Formula; Symmetry; Method; PBEsol refractive index; Birefringence Δn calculated with PBEsol
BeCN2; I-4m2; PBEsol, on the structure from r²SCAN, of the electrons alone, at long wavelengths; 1.920; 0.692